DFT results

formula  space group  system  functional  result
Br2 Cl1 Rb1 Tl1  #140  -  r²SCAN+rVV10  energy above hull (E_hull) 67 meV atom⁻¹; E_coh 2.80 eV atom⁻¹; N(EF) 0.21 per eV per atom; band value of the electronic specific heat coefficient 2.55 mJ/(mol K²); ρ 4.62 g/cc; formation energy with SOC -1.286 eV atom⁻¹
Ge3 N1 Zr5  #193  -  r2SCAN  energy above hull (E_hull) 0.0 meV atom⁻¹; E_coh 6.16 eV atom⁻¹; N(EF) 0.39 per eV per atom; band value of the electronic specific heat coefficient 8.19 mJ/(mol K²); ρ 7.29 g/cc
Au2 Cr1 Nb1 V4  #115  double counting: fixed, bands: r2scan, kelvin: 600  r²SCAN+DMFT at 600 K with a fixed double counting  magnetic-ion contribution to the states at the poorer edge of the DMFT gap (0 if there is no gap or a wide band sets it) 0.00 %; electronic heat capacity coefficient by DMFT 58.4 mJ/(mol K²)
B1 Ir3 Mg1  #166  -  r2SCAN  energy above hull (E_hull) 62 meV atom⁻¹; E_coh 6.19 eV atom⁻¹; N(EF) 0.58 per eV per atom; band value of the electronic specific heat coefficient 6.80 mJ/(mol K²); ρ 14.74 g/cc; formation energy with SOC -0.321 eV atom⁻¹